First-principles data

Compound & Space group & System & experiment & Functional & Theoretical band-gap energy [eV] \\
\hline
PtS$_2$ & R$\bar{3}$m & - & PtS2 (P-3m1): band gap = 0.95 eV (layer-type structure) & hybrid DFT (HSE06) & 1.76 \\
Cu3S2 & R32 & - & - & HISS & 0.00 \\
MoMnAs & - & (110) surface slab, about 8 Å thick, orientation given in the ordered crystal's axes, with titanium in place of the outermost manganese & - & PBEsol+DMFT & 0.00 \\
Pb$_3$Pa$_2$Se$_8$ & C2/m & - & - & hybrid DFT (HSE06) & 1.53 \\
Y2ScAl3 & P4/mmm & - & - & DFT (r2SCAN) & 0.00 \\
cubic LaAlO$_3$ & Pm$\bar{3}$m & (001) in-plane biaxial strain of -1% & unstrained LaAlO3 (perovskite, R-3c): band gap = 5.6 eV & DFT (r2SCAN) & 3.81 \\
Ga2Al3O8 & C2/m & +2% biaxial strain in the (010) plane, other dimensions held & - & hybrid DFT (HSE06) & 0.00 \\
Ba$_2$YWO$_6$ & C2/m & - & - & hybrid DFT (HSE06) & 0.90 \\